W3Nb (space group Ama2) | PBEsol+DMFT | electronic specific heat coefficient: 7.416 mJ/(mol K²)
Cr4CoNiB4 (space group Pmmm), ε_biax = +2% in the (100) plane, all other strains zero | PBEsol+DMFT | electronic specific heat coefficient: 24.88 mJ/(mol K²)
CaMn2NP, (100)-cut slab, slab thickness of about 7 Å, indexed in the ordered cell, Mn atoms nearest the surface replaced with Zn | PBEsol+DMFT | electronic specific heat coefficient: 19.270 mJ/(mol K²)
AgCuO2 (space group P2_1/c), (010) facet, d_slab = 4.9 Å | PBEsol+DMFT | electronic specific heat coefficient: 13.924 mJ/(mol K²)
VMo2 (space group P-3m1) | PBEsol+DMFT | electronic specific heat coefficient: 4.470 mJ/(mol K²)
VSi (space group Fm-3m) | PBEsol+DMFT | electronic specific heat coefficient: 6.298 mJ/(mol K²)
TiCoNiAl (space group F-43m) | PBEsol+DMFT | electronic specific heat coefficient: 14.192 mJ/(mol K²)
MgCo2AsP (space group Fmm2) | PBEsol+DMFT | electronic specific heat coefficient: 9.495 mJ/(mol K²)
MoPt2Co (space group Cmcm) | PBEsol+DMFT | electronic specific heat coefficient: 18.620 mJ/(mol K²)
Fe2PtAl3 (space group P4/mmm), +2% strain along [100], no Poisson relaxation | PBEsol+DMFT | electronic specific heat coefficient: 23.688 mJ/(mol K²)
Fe2GaC (space group P-6m2), (10-10) biaxial strain, ε = -1% | PBEsol+DMFT | electronic specific heat coefficient: 30.340 mJ/(mol K²)
Zr6Mn2FeRh3 (space group Cmmm) | PBEsol+DMFT | electronic specific heat coefficient: 30.56 mJ/(mol K²)